Calculated properties

| crystal | space group | system | functional | result |
|---|---|---|---|---|
| Ga4InAlCu2La2 | Pmm2, no. 25 | -0.75% biaxial strain in the (100) plane | r2SCAN+D4 | density of states within about 0.2 eV of the Fermi energy 0.268 states/eV per atom |
| cadmium mercury telluride (CdHgTe2) | P4/mmm, no. 123 | - | MN12-L | density of states within about 0.2 eV of the Fermi energy 0.452 states/eV per atom; avg. Fermi velocity v_F 6.764 10⁵ m/s |
| ScGe2SbSe5 | P3m1 | - | r2SCAN+rVV10 | density of states within about 0.2 eV of the Fermi energy 0.163 states/eV per atom |
| strontium palladium copper arsenide (Sr2PdCuAs4) | - | thin film exposing the (110) face, about 8 Å thick (on the ordered crystal's own axes) | BEEF-vdW | density of states within about 0.2 eV of the Fermi energy 0.461 states/eV per atom |
| Ti-Nb-Ru compound Ti2NbRu3 | P4/mmm, no. 123 | (110) surface plane, 8.7 Å film | DFT (r2SCAN) | density of states within about 0.2 eV of the Fermi energy 0.610 states/eV per atom |
| Ti-Rh compound TiRh5 | Cmmm, no. 65 | (100) surface plane, 5.7 Å film | r2SCAN+D3(BJ) | density of states within about 0.2 eV of the Fermi energy 1.385 states/eV per atom |
| Co-Zn compound Co4Zn | I4/m, no. 87 | at 12 GPa | DFT (r2SCAN) | density of states within about 0.2 eV of the Fermi energy 0.682 states/eV per atom; spin polarisation near the Fermi level -60.17 %; largest local spin magnetic moment μ_spin 1.799 Bohr magnetons |
| V-Cr-Pt compound VCrPt6 | P4/mmm, no. 123 | -0.75% biaxial strain in the (001) plane | DFT (r2SCAN) | density of states within about 0.2 eV of the Fermi energy 0.919 states/eV per atom; spin polarisation near the Fermi level 44.94 %; largest local spin magnetic moment μ_spin 3.345 Bohr magnetons; total energy per atom referenced to zero strain 1.844 meV atom⁻¹; average in-plane stress (σ_xx + σ_yy)/2 (tensile > 0) -2.863 GPa |
| Nb2Zr2CN3 | R-3m | - | LAK | density of states within about 0.2 eV of the Fermi energy 0.347 states/eV per atom |
| Mo-Al compound Mo3Al2 | P4/mbm, no. 127 | - | DFT (PBEsol) | density of states within about 0.2 eV of the Fermi energy 0.839 states/eV per atom |
| Eu-Au-Ga compound EuAu3Ga | I4mm, no. 107 | - | PBEsol+SOC | density of states within about 0.2 eV of the Fermi energy 1.194 states/eV per atom; largest local spin magnetic moment μ_spin 6.465 Bohr magnetons; largest absolute orbital contribution to an atom's magnetic moment 0.441 Bohr magnetons |
| Hf2Mo2CN3 | P4/mmm | - | hybrid DFT (HSE06) | density of states within about 0.2 eV of the Fermi energy 0.464 states/eV per atom |
| W-Pt compound WPt3 | Pmmn, no. 59 | - | DFT (PBEsol) | density of states within about 0.2 eV of the Fermi energy 0.619 states/eV per atom |
| Ti-Nb-Ga compound TiNb6Ga | Amm2, no. 38 | - | hybrid DFT (HSE06) | density of states within about 0.2 eV of the Fermi energy 0.886 states/eV per atom |
| Zr6O2N | P-31m, no. 162 | on the lattice of Zr6C2N | OFR2 | density of states within about 0.2 eV of the Fermi energy 0.509 states/eV per atom |
| Mg-Zn-Al compound Mg2Zn3Al | R-3m, no. 166 | +0.8% biaxial strain in the (0001) plane | AM05 | density of states within about 0.2 eV of the Fermi energy 0.327 states/eV per atom |
| hafnium cobalt boride (Hf2Co6B) | Fm-3m, no. 225 | - | DFT (r2SCAN) | density of states within about 0.2 eV of the Fermi energy 0.295 states/eV per atom; spin polarisation near the Fermi level -84.87 %; largest local spin magnetic moment μ_spin 0.664 Bohr magnetons |
| Mg-Au-Cu compound Mg2AuCu | P4/mmm, no. 123 | on the lattice of Mg2AuAg | mBEEF | density of states within about 0.2 eV of the Fermi energy 0.287 states/eV per atom; avg. Fermi velocity v_F 11.59 10⁵ m/s |
| Hf-In compound HfIn | P4/nmm, no. 129 | - | AM05 | density of states within about 0.2 eV of the Fermi energy 0.678 states/eV per atom; avg. Fermi velocity v_F 4.290 10⁵ m/s |
| LaAu4Zn | F-43m | - | DFT (r2SCAN) | density of states within about 0.2 eV of the Fermi energy 0.547 states/eV per atom; direction-averaged ω_p 4.022 eV; ρ × λ (directional average) 14.36 10⁻¹⁶ Ω m² |
| tungsten gallium carbide (W2GaC) | R-3m, no. 166 | - | r2SCAN-L | density of states within about 0.2 eV of the Fermi energy 0.752 states/eV per atom; avg. Fermi velocity v_F 3.494 10⁵ m/s |
| ZrAuInSn | Pmmm | - | HSEsol+SOC | density of states within about 0.2 eV of the Fermi energy 0.361 states/eV per atom; avg. Fermi velocity v_F 6.568 10⁵ m/s |
| MgPtSn | P-62m | - | hybrid DFT (HSE06) | density of states within about 0.2 eV of the Fermi energy 0.264 states/eV per atom |
| Ti-Au-Zn compound TiAuZn2 | F-43m, no. 216 | on the lattice of TiPdZn2 | DFT (PBEsol) | density of states within about 0.2 eV of the Fermi energy 0.470 states/eV per atom; avg. Fermi velocity v_F 4.172 10⁵ m/s; direction-averaged ω_p 4.439 eV; ρ × λ (directional average) 12.44 10⁻¹⁶ Ω m² |